Computed values

When Hf$_{3}$S$_{4}$ (#58) is calculated with Boltzmann transport in two models of scattering (r2SCAN's bands fitted to HSE06's, with spin-orbit coupling), the two-signed thermoelectric power at room temperature is 2 uV/K.